Calculated properties

formula	symmetry	theory	remark	result
InAl$_{3}$N$_{3}$As	P3m1	PET-MAD-S 1.6 (machine-learned potential)	-	cell volume (8 atoms) 113.2 Å³
Pd$_{3}$Al intermetallic	P4/mbm	r2SCAN	-	cell volume 116.6 Å³; number of atoms in the cell 8
β-arsenic(III) telluride	R-3m	HSE06+D3	-	cell volume (hexagonal axes) 388.8 Å³; number of atoms in the cell 15
Mn3CuN	R-3m	PBEsol	not the ground state	cell volume (hexagonal axes, Z = 3) 154.7 Å³
CaSiO3	Cmcm	HSE06	-	cell volume 186.4 Å³; number of atoms in the cell 20
Sr$_{2}$YAlO$_{5}$ (strontium yttrium aluminum oxide)	Pbcm	r2SCAN+rVV10	-	cell volume (36 atoms) 480.6 Å³; volume per atom 13.35 Å³
Cs2SrBrCl3	Immm	r2SCAN+rVV10	-	cell volume (Z = 2) 566.7 Å³
SrMoFe intermetallic	Imma	r2SCAN	-	cell volume 247.1 Å³; number of formula units Z 4; volume per atom 20.59 Å³
AuCu$_{2}$ intermetallic	P-3m1	PET-OMAD-S (machine-learned potential)	-	cell volume (Z = 1) 40.79 Å³; volume per atom 13.60 Å³
Ga$_{3}$P$_{2}$As	P3m1	PBE	-	cell volume 130.6 Å³; number of atoms in the cell 6
AgPb$_{2}$Cu$_{2}$V$_{3}$O$_{12}$	I4$_{1}$/a	r2SCAN+U	-	cell volume (160 atoms) 2074 Å³
VRh$_{4}$Zn$_{3}$ intermetallic	Im-3m	r2SCAN	-	cell volume 213.1 Å³; number of atoms in the cell 16; volume per atom 13.32 Å³
Cu$_{2}$ZnGeSe$_{3}$Te	Cm	PET-MAD-S 1.6 (machine-learned potential)	-	cell volume (16 atoms) 369.9 Å³; volume per atom 23.12 Å³
Ti$_{3}$MoIr$_{2}$ intermetallic	P-3m1	r2SCAN	-	cell volume (Z = 1) 89.52 Å³; volume per atom 14.92 Å³
SrCaN (strontium calcium nitride)	C2/m	vdW-DF-cx	-	cell volume (12 atoms) 311.0 Å³
A15 Ti$_{3}$Ir	-	vdW-DF-cx	-	cell volume (Z = 2) 122.7 Å³
Ca5PbGe2	I4/mcm	r2SCAN+rVV10	-	cell volume 917.4 Å³; number of atoms in the cell 32; volume per atom 28.67 Å³
Sr$_{2}$FeRuO$_{6}$ (strontium iron ruthenium oxide)	P2$_{1}$/c	r2SCAN+U	-	cell volume (Z = 2) 241.6 Å³
Sr$_{2}$YSbO$_{6}$	Fm-3m	HSE06	-	cell volume 570.4 Å³; number of formula units Z 4
Ga$_{3}$N$_{2}$As	Imm2	MACE-MPA-0 (machine-learned potential)	-	cell volume 179.8 Å³; number of formula units Z 2
SrAg3Au	I4mm	r2SCAN	-	cell volume 228.7 Å³; number of atoms in the cell 10
α-GeTe	R3m	PET-OMat-S (machine-learned potential)	-	cell volume (hexagonal axes, Z = 3) 170.1 Å³
TiFePt$_{2}$ intermetallic	I4/mmm	optB86b-vdW	-	cell volume (Z = 2) 114.3 Å³
MnIrSn	F-43m	PBE+D3	-	cell volume (Z = 4) 225.5 Å³; volume per atom 18.79 Å³
RbCuHfTe$_{3}$ (rubidium copper hafnium telluride)	Cmcm	r2SCAN+rVV10	-	cell volume (Z = 4) 722.4 Å³
Ag	Fm-3m	LDA	-	cell volume 64.21 Å³; number of atoms in the cell 4
Fe4Ni3	Immm	PBEsol	-	cell volume (14 atoms) 152.0 Å³
Bi$_{8}$Pd$_{3}$Rh intermetallic	C2/m	r2SCAN+D3(BJ)-ATM	-	cell volume 587.9 Å³; number of formula units Z 2; volume per atom 24.50 Å³
Co$_{2}$Ni$_{3}$Ru$_{3}$ intermetallic	Immm	SevenNet-0 (machine-learned potential)	-	cell volume 191.5 Å³; number of formula units Z 2
BaLi2P2Sr	P-3m1, no. 164	r2SCAN	-	cell volume 143.3 Å³; number of formula units Z 1
Cs$_{3}$Fe$_{4}$S$_{6}$ (cesium iron sulfide)	C2/m	r2SCAN	-	cell volume 673.9 Å³; number of atoms in the cell 26
Ga$_{2}$CS	P-4m2	r2SCAN	doubtful: two programs disagree under PBEsol	cell volume 63.19 Å³; number of formula units Z 1